Be12Ti (space group I4/mmm) by MACE-MPA-0 (machine-learned potential) → unit cell volume (Z = 2) 222.2 Å³, volume per atom 8.545 Å³